DFT results

DFT-r2SCAN run on Sr5Se3STe (Cm) finished: low-frequency dielectric constant = 11
DFT-r2SCAN run on AgMgF3 (R-3c) (remark: has imaginary modes) finished: low-frequency dielectric constant = 9